Within r²SCAN, Ca₂PdAu in P2₁/m, monoclinic is found to have a number of 4d electrons per palladium atom in filled states of 9.7, an occupied Pd 4d band center relative to the Fermi level of -2.64 eV, a number of 5d electrons per gold atom in filled states of 9.8 and an occupied Au 5d band center relative to the Fermi level of -4.91 eV.
GeSi₄C₅ in I4̄m2, tetragonal (in the SnSi₄C₅ lattice) was studied in DFT-LDA, where its calculated E_g equals 1.36 eV.
Within r²SCAN+rVV10, the CsAcTi₂O₆ (1 1 0) surface in Pm3̄m, cubic is found to have a surface energy per unit area of 1.10 J m⁻².
TiIrO₄ in Cmmm, orthorhombic was studied in r²SCAN, where its crystallographic density D_x equals 8.01 g/cm^3, its decomposition energy (negative if stable) equals 20 meV atom⁻¹, its cohesive energy E_c equals 5.98 eV/atom and its DOS at E_F equals 0.25 per eV per atom.
Within HSE, Ba2BiInSe5 in Cmc21 is found to have a calculated E_g of 1.78 eV. As measured, Ba2BiInSe5 (Cmc21) has an optical gap of 1.4 eV (powder, 298 K, diffuse reflectance).
Within r²SCAN+rVV10 shifted to the HSE06 gap, C₂₂H₃₄O₄ in P1̄, triclinic is found to have a refractive index at 589 nm for light polarized at 45° to b of 1.61, a refractive index at 589 nm in a direction 32° from the a axis of 1.63 and a principal refractive index at 589 nm (axis inclined 40° to c) of 1.71.
NbCuNiTiZr metallic glass (atomic ratio Nb:Cu:Ni:Ti:Zr = 30:20:20:15:15) was studied in r²SCAN (remark: a learned potential made the glass; this method failed its lab check), where its total thermal conductivity (T = 600 K) equals 10.6 W m⁻¹ K⁻¹.
Within r²SCAN+DMFT at 600 K, paramagnetic, FeN in P4₂/mmc, tetragonal (double counting: following, kelvin: 600) is found to have a paramagnetic DMFT band gap of 0.0 eV.
Within r²SCAN, Na₂PdO₃ in C2/m, monoclinic is found to have an RMS atomic displacement (Na, a axis, 298 K) of 0.096 Å, an rms displacement u_rms of Na along [010] at T = 298 K of 0.092 Å, a Na c-axis RMS displacement at 298 K of 0.095 Å, an RMS atomic displacement (Pd, a axis, 298 K) of 0.055 Å, an rms displacement u_rms of Pd along [010] at T = 298 K of 0.054 Å and a Pd c-axis RMS displacement at 298 K of 0.059 Å.
Within a photodiode's simulation (drift-diffusion, with HSE06's gap and carriers and r²SCAN+rVV10's spectrum), InSe₃ in P1, triclinic (remark: for evenly absorbed light, since the calculation absorbs none) is found to have a PD bandwidth of 0.53 GHz and a saturation current density J_sat of 80.0 A/cm².
Within r²SCAN, CaMnGe₃ in P6₃/mmc, hexagonal is found to have a reflectivity (450 nm) of 53 %, a reflectivity (550 nm) of 55 %, a reflectivity (633 nm) of 55 % and a reflectivity (650 nm) of 55 %.
the TaOsSb (1 1 0) surface in F4̄3m, cubic (film 8.7 angstroms in thickness) was studied in GGA-PBEsol, where its work function Φ equals 4.43 eV.